Calculated properties

We ran MACE-MPA-0 (machine-learned potential) on Ga2CO [R-3m, rhombohedral] and found that its volume of the conventional unit cell (hexagonal axes, Z = 6) is 279.4 Å³.

When Pd2In3 [P-3m1, trigonal] is calculated with DFT-r2SCAN, the volume of the conventional unit cell is 100.3 Å³ and the number of formula units Z is 1.

When ordered LiCl0.5Br0.5 [P-4m2, tetragonal] is calculated with DFT-r2SCAN, the volume of the conventional unit cell is 90.53 Å³ and the number of atoms in the cell is 4.

When IrGa2 [Fm-3m] is calculated with vdW-DF-C09, the volume of the conventional unit cell is 205.7 Å³ and the number of formula units Z is 4.

We ran DFT-r2SCAN on In7Ge5 [Pmm2] and found that its volume of the conventional unit cell is 280.3 Å³ and its number of formula units Z is 1.

When Cu2HfP2 [P-3m1, trigonal] is calculated with PET-OMAD-S (machine-learned potential), the volume of the conventional unit cell is 74.30 Å³ and the number of formula units Z is 1.

When CaMgF4 [P4/mmm] is calculated with PET-MAD-S 1.6 (machine-learned potential), the volume of the conventional unit cell is 70.14 Å³ and the number of atoms in the cell is 6.

We ran WC on Ca2MgNi2 [Immm, orthorhombic] and found that its volume of the conventional unit cell (Z = 2) is 202.2 Å³.

We ran r2SCAN+D4 on BiI2Br [Pnma] and found that its volume of the conventional unit cell (16 atoms) is 668.3 Å³.

When Sc3Ir2Cu [P4/mmm, tetragonal] is calculated with PET-OMAD-S (machine-learned potential), the volume of the conventional unit cell (6 atoms) is 98.24 Å³.

We ran MACE-MPA-0 (machine-learned potential) on NbVP2 [Imm2] and found that its volume of the conventional unit cell (8 atoms) is 115.8 Å³.

When LaSbS2F2 [Pmn21] is calculated with r2SCAN+rVV10, the volume of the conventional unit cell (12 atoms) is 228.6 Å³.

When NdOI [P4/nmm, tetragonal] is calculated with rVV10, the volume of the conventional unit cell (Z = 2) is 152.7 Å³ and the volume per atom is 25.44 Å³.

When Au4Ge3P5 [Pc] is calculated with DFT-r2SCAN, the volume of the conventional unit cell is 473.3 Å³ and the number of formula units Z is 2.

When Ru3Au5 [Pmmn, orthorhombic] is calculated with DFT-r2SCAN, the volume of the conventional unit cell is 1282 Å³ and the number of atoms in the cell is 80.

When TiHfTaNbO8 [P-1, triclinic] is calculated with DFT-PBE, the volume of the conventional unit cell is 143.8 Å³ and the number of formula units Z is 1.

We ran vdW-DF2 on LiSr2AgO4 [P4/mmm, tetragonal] and found that its volume of the conventional unit cell is 119.7 Å³, its number of formula units Z is 1 and its volume per atom is 14.97 Å³.

When In8CAs7S31F [P1, triclinic] is calculated with r2SCAN+rVV10, the volume of the conventional unit cell is 1197 Å³ and the number of formula units Z is 1.

When Co5Si [P4/mmm] is calculated with DFT-r2SCAN, the volume of the conventional unit cell (6 atoms) is 64.14 Å³ and the volume per atom is 10.69 Å³.

When W is calculated with DFT-PBE, the volume of the conventional unit cell is 32.21 Å³ and the number of atoms in the cell is 2.

When TaW5Mo2 [I4/mmm, tetragonal] is calculated with DFT-PBEsol, the volume of the conventional unit cell is 252.6 Å³ and the number of formula units Z is 2.

We ran DFT-r2SCAN on Hf4Ga2C3 [R-3m, rhombohedral] and found that its volume of the conventional unit cell (hexagonal axes) is 392.6 Å³ and its number of formula units Z is 3.

When SrPd [Cmcm, orthorhombic] is calculated with PET-MAD-S 1.6 (machine-learned potential), the volume of the conventional unit cell (Z = 4) is 217.8 Å³.

When SnReS2Te2 [P-6m2, hexagonal] is calculated with PBE+D3(BJ), the volume of the conventional unit cell is 137.0 Å³ and the number of atoms in the cell is 6.